| formula | symmetry | case | functional | remark | result |
|---|---|---|---|---|---|
| Cu2HfTe2Se | C2/m | Fe-on-Hf substitution (Fe_{Hf}) | r²SCAN with HSE06 band edges | further charges may be stable | E(−/2−) - E_VBM 0.78 eV; E_CBM - E(−/2−) 0.10 eV |
| M-LiTa3O8 | - | Ti-on-Ta substitution (Ti_{Ta}), 8f (0.24, 0.09, 0.75) | r²SCAN with HSE06 band edges | - | E(−/2−) - E_VBM 4.72 eV; E_CBM - E(−/2−) 0.22 eV |
| Y3ScO6 | Cmc21 | Sc self-interstitial (Sc_{i}) | r²SCAN with HSE06 band edges | further charges may be stable | E(3+/2+) - E_VBM 3.66 eV; E_CBM - E(3+/2+) 1.73 eV; E(2+/+) - E_VBM 4.49 eV; E_CBM - E(2+/+) 0.90 eV |
| Sr3P4 | Fdd2 | N-on-P substitution (N_{P}), site multiplicity 16, Wyckoff letter b, coordinates 0.09, 0.17, 0.99 | HSE | - | E(2+/+) - E_VBM 0.06 eV; E_CBM - E(2+/+) 1.43 eV; E(+/0) - E_VBM 0.47 eV; E_CBM - E(+/0) 1.03 eV |
| Cu2Al2Te3Se | C2 | Mg-on-Cu substitution (Mg_{Cu}) | r²SCAN+rVV10 with HSE06 band edges | - | E(+/−) - E_VBM 1.90 eV; E_CBM - E(+/−) 0.14 eV |
| CdZn4Se5 | R3m | Zn self-interstitial (Zn_{i}) | HSE | further charges may be stable | E(2+/+) - E_VBM 1.83 eV; E_CBM - E(2+/+) 0.07 eV; E(+/0) - E_VBM 1.89 eV; E_CBM - E(+/0) 0.02 eV |
| α-Al2O3 | R-3c | Si on Al's site next to Zn on Al's site | PBE0 | some electrons of Si_Al–Zn_Al(-4) may be the host's own; Si_Al–Zn_Al(-4) may not be converged | E(2−/4−) - E_VBM 8.47 eV |
| Bi2(SeO3)2(SeO4) | C2/c | vacant Se site (Va_{Se}), 8f (0.13, 0.43, 0.47) | r²SCAN with HSE06 band edges | further charges may be stable | E(2+/+) - E_VBM 0.39 eV; E_CBM - E(2+/+) 4.60 eV |